When the (110) face of AgCu5 (P4/mmm) (5.6 Å slab) is calculated with r2SCAN, the surface energy is 1.50 J/m^2. When the (100) face of Cs2TeCl4Br2 (I4/mmm) (15.1 Å slab) is calculated with HISS (remark: doubtful: it includes the strain energy of another functional's geometry), the surface energy is 0.07 J/m^2. When the (11-20) surface of CdHg3Se2Te2 (R3m) (6.7 Å film) is calculated with MACE-MPA-0 (machine-learned potential), the surface energy is 0.13 J/m^2. When the (10-12) face of SrCd2As2 (P-3m1) (outermost layer As, subsurface Cd) is calculated with r²SCAN+rVV10, the surface energy is 0.77 J/m^2. We ran TM on the (100) face of SrPd2Sb (Pnma) (11.6 Å slab) (remark: doubtful: it includes the strain energy of another functional's geometry) and found that its surface energy is 1.17 J/m^2. We ran r2SCAN on the (001) face of La2O2Te (I4/mmm) (outermost layer half a plane of Te, subsurface La) and found that its surface energy is 0.71 J/m^2. We ran r2SCAN on the (112) face of tetrarooseveltite (BiAsO4) and found that its surface energy is 0.71 J/m^2. When the (110) face of CoNiCu3Al5 (P4mm) (6.2 Å slab) is calculated with LDA (remark: doubtful: it includes the strain energy of another functional's geometry), the surface energy is 1.65 J/m^2. We ran r2SCAN on the (011) surface of Pr3Cu4Sn4 (Immm) and found that its surface energy is 0.94 J/m^2. When the (131) face of Y2Hf3N6 (C2/m) is calculated with r2SCAN, the surface energy is 1.22 J/m^2. When the (110) face of B2 LaZn (outermost layer LaZn, subsurface LaZn) is calculated with r2SCAN, the surface energy is 0.83 J/m^2. When the (101) face of Ba2CaWO6 (I4/m) is calculated with r²SCAN+rVV10, the surface energy is 1.35 J/m^2. When the (211) face of Ho6TlGa2 (Immm) is calculated with r2SCAN, the surface energy is 1.24 J/m^2. We ran r2SCAN on the (411) surface of Mg5Ag3 (I4/mcm) and found that its surface energy is 0.94 J/m^2. When the (110) face of trirutile-type NiSb2O6 (outermost layer 3 O, subsurface Ni2Sb4O6) is calculated with r²SCAN+U, the surface energy is 1.42 J/m^2. When the (213) face of Cu3GeSe4 (I-42m) is calculated with r2SCAN, the surface energy is 0.52 J/m^2. When the (100) face of NbNi15Sb4 (C2/m) (spin polarisation off) is calculated with r2SCAN, the surface energy is 1.22 J/m^2. We ran r2SCAN on the (114) face of HfZrTi2As2 (I4mm) and found that its surface energy is 1.93 J/m^2. We ran r2SCAN on the (010) surface of BiO2 (Pnna) (ending in half a plane of Bi over O) and found that its surface energy is 0.69 J/m^2. When the (001) face of NiGa7Si8O28 (P1) is calculated with r2SCAN, the surface energy is 1.23 J/m^2. We ran r2SCAN on the (120) face of LaSiAs3 (Pna2_1) and found that its surface energy is 0.64 J/m^2. We ran r2SCAN on the (100) face of Au8Ga3Sn2 (C2/m) (6.7 Å slab) and found that its surface energy is 0.71 J/m^2. We ran PBEsol on the (110) face of Pb3SnSe4 (P4/mmm) (12.1 Å slab) and found that its surface energy is 0.17 J/m^2. We ran LDA on the (11-20) face of BaNi3 (R-3m) (6.1 Å slab) (remark: doubtful: it includes the strain energy of another functional's geometry) and found that its surface energy is 1.84 J/m^2. We ran HSE06 on the (11-20) face of CoPt2Ni (R-3m) (8.0 Å slab) (remark: doubtful: it includes the strain energy of another functional's geometry) and found that its surface energy is 2.06 J/m^2. We ran rVV10 on the (100) face of CuMoO4-III (13.9 Å slab) (remark: not the ground state; doubtful: it includes the strain energy of another functional's geometry) and found that its surface energy is 2.55 J/m^2. We ran r2SCAN on the (110) surface of A15 Ti3Hg (Pm-3n) and found that its surface energy is 2.03 J/m^2. We ran r2SCAN on the (110) face of TaPd2 (Immm) and found that its surface energy is 2.04 J/m^2. When the (221) face of Ta2WB2 (P4/mbm) is calculated with r2SCAN, the surface energy is 3.74 J/m^2. We ran PBEsol on the (10-11) face of Ta3C2 (R-3c) (6.7 Å slab) and found that its surface energy is 3.68 J/m^2. We ran PBEsol on the (010) face of Na2AgCl3 (Immm) (11.1 Å slab) and found that its surface energy is 0.16 J/m^2. When the (331) surface of Cs2LiLuCl6 (Fm-3m) is calculated with r2SCAN, the surface energy is 0.25 J/m^2.